DFT results

RhSb3 (Im-3) by PBE+D3 -> cell volume 795.5 Å³, number of formula units Z 8, volume per atom 24.86 Å³
HfO8Si2Ti (I-4m2, tetragonal) by PBE -> cell volume (24 atoms) 254.8 Å³, volume per atom 10.62 Å³
Cd3Mg2S5 (R3m, rhombohedral) by r2SCAN+rVV10 -> cell volume (hexagonal axes, 30 atoms) 719.1 Å³, volume per atom 23.97 Å³
OsTeTi (F-43m, cubic) by r2SCAN+rVV10 -> cell volume 229.9 Å³, number of atoms in the cell 12
Cu3Au-type Pd3Sn by MACE-MPA-0 (machine-learned potential) -> cell volume (4 atoms) 66.80 Å³
YbB4O7 (Pmn21) by r2SCAN -> cell volume 194.9 Å³, number of atoms in the cell 24
N3NbTa2 (P-62m, hexagonal) by PET-OMat-S (machine-learned potential) -> cell volume 69.53 Å³, number of formula units Z 1
HfNiSi3Zr (Amm2, orthorhombic) by HSE06 -> cell volume 194.6 Å³, number of atoms in the cell 12
orthorhombic FeO3Y (Pnma, orthorhombic) by HSEsol -> cell volume 218.6 Å³, number of formula units Z 4, volume per atom 10.93 Å³
LiO6RhSi2 (R3, rhombohedral) by SOGGA -> cell volume (hexagonal axes) 251.9 Å³, number of atoms in the cell 30
BaCuP2Zn (I-4m2, tetragonal) by PBEsol -> cell volume (Z = 2) 192.3 Å³, volume per atom 19.23 Å³
LaZn4 (Cmcm, orthorhombic) by PBEsol -> cell volume (Z = 4) 375.3 Å³, volume per atom 18.77 Å³
O6Sn2Ti (P-31m, trigonal) by MACE-MPA-0 (machine-learned potential) -> cell volume 105.0 Å³, number of atoms in the cell 9, volume per atom 11.66 Å³
Al5Ta (P6322, hexagonal) by r2SCAN -> cell volume 190.9 Å³, number of atoms in the cell 12, volume per atom 15.91 Å³
LaMg4N12NaZn12 (P312, trigonal) by r2SCANh -> cell volume (30 atoms) 344.7 Å³, volume per atom 11.49 Å³
Ga2Hf2N (P63/mmc, hexagonal) by r2SCAN -> cell volume (10 atoms) 165.5 Å³
CNbSe2Ta (P3m1, trigonal) by r2SCAN+rVV10 -> cell volume 86.60 Å³, number of atoms in the cell 5, volume per atom 17.32 Å³
B4Mn2Mo3Ti (Amm2, orthorhombic) by r2SCAN -> cell volume 213.0 Å³, number of atoms in the cell 20
Co2FeRh (Pnma, orthorhombic) by PBEsol -> cell volume (16 atoms) 183.8 Å³
HfVSiGe (Cm) by PET-OMAD-S (machine-learned potential) -> cell volume 124.4 Å³, number of formula units Z 2, volume per atom 15.55 Å³
HfInTi (P4/nmm, tetragonal) by optB88-vdW -> cell volume 128.3 Å³, number of formula units Z 2
Au2Cs3KP2 (Pm, monoclinic) by r2SCAN -> cell volume 269.8 Å³, number of formula units Z 1
HfMgN2 (R-3m, rhombohedral) by HSE06 -> cell volume (hexagonal axes) 134.4 Å³, number of atoms in the cell 12
AgIr3O8 (C2/m) by r2SCAN -> cell volume 264.7 Å³, number of formula units Z 2